DFT results

[DFT (r2SCAN)] La6RhIrPt2 (space group No. 146): ρλ along the worst axis = 33.5 ×10⁻¹⁶ Ω m²
[DFT (r2SCAN)] Ba3Mg2Zn4 (space group No. 12): ρλ along the worst axis = 42.3 ×10⁻¹⁶ Ω m²
[DFT (r2SCAN)] AgAuZn5 (space group No. 74): ρλ along the worst axis = 16.5 ×10⁻¹⁶ Ω m²
[DFT (r2SCAN)] MgNi2Pt9 (space group No. 123): ρλ along the worst axis = 13.5 ×10⁻¹⁶ Ω m²
[DFT (r2SCAN)] NbCo4Al5 (space group No. 123): ρλ along the worst axis = 19.0 ×10⁻¹⁶ Ω m²
[DFT (r2SCAN)] LaPtO3 (space group No. 11): ρλ along the worst axis = 141 ×10⁻¹⁶ Ω m², current spin polarization = -97 %
[DFT (r2SCAN)] CaAu2In4 (space group No. 65): ρλ along the worst axis = 29.1 ×10⁻¹⁶ Ω m²
[DFT (r2SCAN)] FeAgZn2 (space group No. 123): ρλ along the worst axis = 12.9 ×10⁻¹⁶ Ω m²
[DFT (r2SCAN)] MoIr2Pt (space group Ama2): ρλ along the worst axis = 18.5 ×10⁻¹⁶ Ω m²
[DFT (r2SCAN)] FeCo5Ge3 (space group No. 193): ρλ along the worst axis = 31.7 ×10⁻¹⁶ Ω m², current spin polarization = 42 %
[DFT (r2SCAN)] Ga6Al5 (space group No. 12): ρλ along the worst axis = 11.8 ×10⁻¹⁶ Ω m²
[DFT (r2SCAN)] HoPdGa (space group No. 62): ρλ along the worst axis = 24.1 ×10⁻¹⁶ Ω m²
[DFT (r2SCAN)] Pt9SnSb2 (space group No. 10): ρλ along the worst axis = 53.6 ×10⁻¹⁶ Ω m²
[DFT (r2SCAN)] LaRhGa (space group No. 62): ρλ along the worst axis = 28.0 ×10⁻¹⁶ Ω m²
[DFT (r2SCAN)] Mn2Pd9Bi (space group No. 123): ρλ along the worst axis = 18.1 ×10⁻¹⁶ Ω m², current spin polarization = 20 %
[DFT (r2SCAN)] Ba2AgAu3 (space group No. 69): ρλ along the worst axis = 38.0 ×10⁻¹⁶ Ω m²
[r2SCAN+rVV10] NbS2 (space group No. 166): ρλ along the worst axis = 114 ×10⁻¹⁶ Ω m²
[DFT (r2SCAN)] BaCu8P4 (space group No. 87): ρλ along the worst axis = 32.8 ×10⁻¹⁶ Ω m²
[DFT (r2SCAN)] NaLi3Ge2 (space group No. 62): ρλ along the worst axis = 203 ×10⁻¹⁶ Ω m²
[DFT (r2SCAN)] La3Ni2Sn7 (space group No. 65): ρλ along the worst axis = 60.4 ×10⁻¹⁶ Ω m²
[DFT (r2SCAN)] ScZrPd2 (space group No. 123): ρλ along the worst axis = 9.94 ×10⁻¹⁶ Ω m²
[DFT (r2SCAN)] Ti5Ta2FeCo2 (space group No. 127): ρλ along the worst axis = 28.5 ×10⁻¹⁶ Ω m², current spin polarization = -10 %
[DFT (r2SCAN)] BaYCu10 (space group No. 47): ρλ along the worst axis = 18.7 ×10⁻¹⁶ Ω m²
[DFT (r2SCAN)] VPd14Zn (space group No. 123): ρλ along the worst axis = 13.9 ×10⁻¹⁶ Ω m², current spin polarization = -13 %